First-principles data

[hybrid DFT (HSE06)] ordered Ga₀.₂₅Al₀.₇₅P [P4̄3m], point defect P_Ga: zero-phonon line energy E_ZPL for capture of a hole by the defect with charge +1 = 1.25 eV, Franck–Condon shift for hole capture at charge +1 = 0.25 eV, average phonon energy for hole capture in charge state +1 = 42 meV, S (Huang–Rhys, lower bound) for h⁺ capture at q = +1 = 6.0, classical activation barrier to radiationless hole capture at a centre of charge +1 = 0.97 eV, luminescence band maximum for radiative capture of a hole by the defect with charge +1 = 0.99 eV